Simulation summary

tetragonal OsSrBa₂O₆ (I4/m)
functional: r²SCAN
total magnetic moment per atom: 0.00 Bohr magnetons per atom

ScMoO2 (R-3m), (10-10) surface, 3.5 Å film
functional: r²SCAN
workfunction: 3.90 eV

NiRhZn4 (C2/m)
functional: r²SCAN
Re(ε) at 633 nm: -5.6
imaginary relative permittivity (2nk) at 633 nm: 15

rhombohedral SnSr₄O₆ (R3̄c), temp. 300 K
functional: r²SCAN
phonon frequency at which cumulative κ_lat reaches 50% of the total: 60 cm^-1
phonon frequency at which cumulative κ_lat reaches 90% of the total: 195 cm^-1

rhombohedral Ga₃In₂N₅ (R3m), +0.5% strain applied along the [112̄0] axis
functional: GFN1-xTB (tight binding)
average volume per atom: 14.5 Å^3/atom

IrF6 (Pnma)
functional: r2SCAN+rVV10
Ir 5d PDOS per atom integrated over occupied states: 5.7
occupied Ir 5d band center relative to the valence band maximum: -5.12 eV
F 2p PDOS per atom integrated over occupied states: 5.4
occupied F 2p band center relative to the valence band maximum: -3.05 eV

monoclinic Ni₂CaO₄ (P2/c)
functional: r2SCAN+U shifted to the HSE06 gap
refractive index along c* at a wavelength of 589 nm: 2.30
index of refraction for a-polarized light (589 nm): 2.59
refractive index nb at 589 nm: 2.65

filled skutterudite Os₄BaSb₁₂
functional: r²SCAN
calculated bandgap: 0.00 eV
measured: band gap 0 eV (filled skutterudite, a metal, no gap)

trigonal ZnPtPdTe₆ (P312)
functional: MACE-MPA-0 (machine-learned potential)
Voigt–Reuss–Hill shear modulus: 15.58 GPa
aggregate Young's modulus Y (VRH): 42.21 GPa
elastic constant C11: 89.02 GPa
elastic constant C12: 39.23 GPa
elastic constant C13: 33.39 GPa
elastic constant C33: 58.17 GPa

monoclinic UNa₂Te₃ (C2/m)
functional: r2SCAN+rVV10
saturation magnetisation μ_0M_s: 0.12 T
spin polarisation at the Fermi level: 100 %

CaNiGe3 (I4mm)
functional: r²SCAN
Vzz(Ca): 0.71 ×10²¹ V/m²
η of the EFG at Ca: 0.00
absolute value of eQV_zz/h at the calcium nucleus: 0.701 MHz
highest ν_NQR(Ca): 0.150 MHz
Vzz(Ni): -2.14 ×10²¹ V/m²
η of the EFG at Ni: 0.00

monoclinic (C₃H₅ON₂)(NO₃) (Cc)
functional: r2SCAN+rVV10
band gap pressure coefficient: -47.2 meV/GPa
calculated V(dE_g/dV): 0.89 eV
calculated volume deformation potential of the minimum direct band gap: 0.02 eV
B: 18.8 GPa

tetragonal InPd₂Ba₅ (I4/mcm)
functional: r²SCAN
nearest-neighbour Pd–Pd distance: 2.87 Å
shortest Ba–Pd bond length: 3.37 Å
shortest Ba–In bond length: 3.73 Å

monoclinic AlAgTa (P2₁/m)
functional: r²SCAN
Bader volume averaged over Ta sites: 18.6 Å³
Bader volume averaged over Ag sites: 18.8 Å³
Bader volume averaged over Al sites: 12.8 Å³

C17H16O3 (P-1)
functional: r2SCAN+rVV10
calculated Eg (direct): 2.21 eV

orthorhombic Pd₃NaSi₂ (Imm2), conduction-band electrons
functional: r2SCAN + spin-orbit coupling
remark: The undoped crystal's own electrons and holes change the coefficient by 10 μV/K or more up to 10²¹ per cm³ at 300 K, up to 10²¹ at 600 K and up to 10²¹ at 900 K, and the second set's often at heavier doping and lower temperature too. Those values hang on the overlap, and on giving electrons and holes the same relaxation time. HSE06 gives these bands no gap
Seebeck coefficient α for a doping density of 1e+18/cm³ at 900 K: -18 μV/K
Seebeck coefficient α for a doping density of 1e+19/cm³ at 900 K: -18 μV/K
Seebeck coefficient α for a doping density of 1e+20/cm³ at 900 K: -18 μV/K
Seebeck coefficient α for a doping density of 1e+21/cm³ at 900 K: -15 μV/K

orthorhombic SnNiMg₁₄ (Amm2)
functional: r²SCAN
calculated Eg (with SOC): 0.00 eV

a-WN (atomic ratio W:N = 80:20)
functional: r²SCAN
remark: a learned potential made the glass; this method failed its lab check
total thermal conductivity at 600 K: 9.40 W/m·K

orthorhombic Hg₄Te₃Se (Pmn2₁)
functional: r2SCAN+rVV10
total magnetic moment per atom: 0.00 Bohr magnetons per atom

klockmannite CuSe (P63/mmc), holes
functional: r2SCAN + spin-orbit coupling
remark: The undoped crystal's own electrons and holes change the coefficient by 10 μV/K or more up to 10²¹ per cm³ at 300 K, up to 10²¹ at 600 K and up to 10²¹ at 900 K, and the second set's often at heavier doping and lower temperature too. Those values hang on the overlap, and on giving electrons and holes the same relaxation time. r2SCAN can close a real gap
Seebeck coefficient α for a doping density of 1e+18/cm³ at 300 K: 8 μV/K
Seebeck coefficient α for a doping density of 1e+19/cm³ at 300 K: 8 μV/K
Seebeck coefficient α for a doping density of 1e+20/cm³ at 300 K: 8 μV/K
Seebeck coefficient α for a doping density of 1e+21/cm³ at 300 K: 7 μV/K

tetragonal Ag₆SrSi₂ (P4/mmm)
functional: r²SCAN
remark: metallic, and in good metals electrons carry most of the heat
bulk-to-shear modulus ratio: 2.62
compressional wave velocity: 4.11 km s⁻¹
transverse speed of sound: 2.07 km s⁻¹
average speed of sound: 2.32 km s⁻¹
Debye temperature TD: 259 K
minimum lattice thermal conductivity κ_min: 0.64 W/m·K

trigonal MnTeS (P3m1)
functional: HSE
calculated bandgap: 0.00 eV

monoclinic C₆H₆CuIN₂O (P2₁/c)
functional: r2SCAN+rVV10
calculated Eg (direct): 1.45 eV
calculated Eg (with SOC): 1.41 eV

a-Zn-In-O (cation ratio Zn:In = 67:33)
functional: r2SCAN+rVV10
remark: a learned potential made the glass
Cahill–Pohl κ_min at 300 K: 0.90 W/m·K
Cahill minimum lattice thermal conductivity κ_min at high temperature: 1.0 W/m·K
longitudinal sound velocity vl: 4.89 km s⁻¹
shear sound velocity: 2.39 km s⁻¹

rock-salt zinc(II) selenide, (110) face, terminated by ZnSe over ZnSe
functional: r²SCAN
direction-averaged surface stress (tensile positive): 0.8 N/m

tetragonal AgRhMg₆ (I4/mmm)
functional: r²SCAN
remark: metallic, and in good metals electrons carry most of the heat
bulk-to-shear modulus ratio: 1.70
compressional wave velocity: 5.10 km s⁻¹
transverse speed of sound: 2.93 km s⁻¹
average speed of sound: 3.25 km s⁻¹
Debye temperature TD: 362 K
minimum lattice thermal conductivity κ_min: 0.85 W/m·K

orthorhombic barium orthosilicate (Pnma)
functional: HSE
calculated Eg (direct): 4.55 eV
calculated Eg (with SOC): 4.55 eV

antifluorite dicalcium stannide, conduction-band electrons
functional: HSE06 + spin-orbit coupling
Seebeck coefficient α for a doping density of 1e+18/cm³ at 300 K: -464 μV/K
Seebeck coefficient α for a doping density of 1e+19/cm³ at 300 K: -270 μV/K
Seebeck coefficient α for a doping density of 1e+20/cm³ at 300 K: -106 μV/K
Seebeck coefficient α for a doping density of 1e+21/cm³ at 300 K: -30 μV/K

tetragonal Au₄Pd₂Ca (I4/mmm), (101) face, 4.2 Å thick
functional: r2SCAN+SOC
remark: doubtful
DOS near EF (about ±0.2 eV): 0.409 states/eV per atom

monoclinic Y₂CeNa₃O₆ (C2/m)
functional: r2SCAN+U
electron effective mass for density of states calculations: 1.5 m_0
Nc at 300 K: 4.6e+19 per cm³
energy difference from the first conduction band to the next with the same spin: 0.23 eV
separation between Ec↑ and Ec↓: 0.07 eV
density-of-states mass md* for holes: 24 m_0
NV (300 K): 2.9e+21 per cm³

P63mc CdBr2(0001) [4H polytype] on R-3m Bi2Se3(0001)
functional: r2SCAN+rVV10
interfacial work of separation: 0.237 J m-2
shortest interatomic distance across the interface: 3.80 Å
interface dipole potential: -0.0749 eV

rhombohedral Pb₃Ca₂O₈ (R3̄m)
functional: HSE
calculated Eg (direct): 2.31 eV